DFT-r2SCAN predicts that Sc2CoGa intermetallic (No. 225) has a unit cell volume of 278.9 Å³ and a number of atoms in the cell of 16. DFT (LDA) predicts that Ge2As2O (Cmc21) has a unit cell volume of 398.3 Å³ and a number of atoms in the cell of 20. DFT-r2SCAN predicts that Y4Co4Ga intermetallic (No. 12) has a unit cell volume of 353.3 Å³ and a number of atoms in the cell of 18. DFT-HSE06 gives Ca2BeAsP (No. 36) a unit cell volume of 441.2 Å³ and a number of atoms in the cell of 20. SevenNet-l3i5 (machine-learned potential) predicts that HfTiRhAu3 intermetallic (No. 99) has a unit cell volume of 104.5 Å³ and a number of atoms in the cell of 6. MACE-MPA-0 (machine-learned potential) predicts that CN (Pnnm) has a unit cell volume (Z = 4) of 50.28 Å³. SevenNet-l3i5 (machine-learned potential) predicts that ordered Ta1.5Nb0.5O5 (No. 38) has a unit cell volume of 501.5 Å³, a number of atoms in the cell of 28 and a volume per atom of 17.91 Å³. DFT-PBEsol gives indium sulfide (In2S3) (No. 8) a unit cell volume (20 atoms) of 562.4 Å³. PET-OMat-S (machine-learned potential) predicts that NbVW2Ge4Si4 (Pmmm) has a unit cell volume of 175.8 Å³ and a number of formula units Z of 1. DFT-r2SCAN predicts that CaCoNiGa2 intermetallic (No. 131) has a unit cell volume (Z = 2) of 164.1 Å³. DFT-r2SCAN gives NaSr5Zn6O12 (P21) a unit cell volume (48 atoms) of 649.9 Å³ and a volume per atom of 13.54 Å³. r²SCAN+rVV10 predicts that Rb3DySc2Te6 (C2/m) has a unit cell volume (Z = 2) of 830.9 Å³ and a volume per atom of 34.62 Å³. DFT-PBE gives InGaAl2P4 (Pm) (remark: doubtful: the cell isn't fully relaxed) a unit cell volume (8 atoms) of 177.8 Å³ and a volume per atom of 22.23 Å³. DFT-r2SCAN predicts that Mg6RhAg5 intermetallic (No. 71) has a unit cell volume of 418.1 Å³, a number of formula units Z of 2 and a volume per atom of 17.42 Å³. PW91 gives Zn4Te3S (No. 1) a unit cell volume of 221.1 Å³ and a number of formula units Z of 1. DFT-r2SCAN gives potassium thallium chloride (KTlCl4) (No. 88) a unit cell volume (24 atoms) of 738.2 Å³. DFT-PBEsol predicts that MoNbNi intermetallic (No. 46) has a unit cell volume of 173.5 Å³ and a number of formula units Z of 4. DFT-PBE predicts that fcc Pt has a unit cell volume (4 atoms) of 62.75 Å³. r²SCAN+rVV10 gives potassium tungsten phosphide (K3WP3) (No. 62) a unit cell volume (28 atoms) of 816.2 Å³ and a volume per atom of 29.15 Å³. DFT-PBEsol predicts that AuGaAl (F-43m) has a unit cell volume (Z = 4) of 219.4 Å³. DFT-r2SCAN predicts that DyFeCo3Ga intermetallic (No. 66) has a unit cell volume (Z = 4) of 348.5 Å³. DFT-r2SCAN predicts that BaAl2Si2O8 (No. 147) has a unit cell volume (Z = 1) of 190.2 Å³. DFT-r2SCAN gives zirconium ruthenium oxide (ZrRuO4) (No. 18) a unit cell volume of 139.3 Å³ and a number of formula units Z of 2. MACE-MPA-0 (machine-learned potential) gives PdAuSb (P4/nmm) a unit cell volume (Z = 2) of 130.4 Å³ and a volume per atom of 21.73 Å³. MACE-MPA-0 (machine-learned potential) predicts that bismuth titanium aluminum oxide (Bi3TiAl2O9) (No. 123) has a unit cell volume of 172.2 Å³ and a number of formula units Z of 1. DFT-r2SCAN predicts that CaBeSbH (No. 156) has a unit cell volume (4 atoms) of 69.28 Å³ and a volume per atom of 17.32 Å³. DFT-r2SCAN predicts that Be8SiC5 (No. 119) has a unit cell volume of 202.4 Å³ and a number of formula units Z of 2. DFT-r2SCAN predicts that TiMoGa2Ge2 (P-1) has a unit cell volume of 185.2 Å³ and a number of formula units Z of 2. DFT-r2SCAN gives CoRh2 intermetallic (No. 194) a unit cell volume (6 atoms) of 77.94 Å³. r²SCAN+rVV10 gives zirconium tungsten molybdenum oxide (ZrWMoO8) (No. 4) a unit cell volume of 280.3 Å³ and a number of formula units Z of 2. DFT-r2SCAN gives NaNi47Cu16 intermetallic (No. 139) a unit cell volume (128 atoms) of 1382 Å³. BEEF-vdW gives ScSBr (C2/m) a unit cell volume (Z = 4) of 370.7 Å³.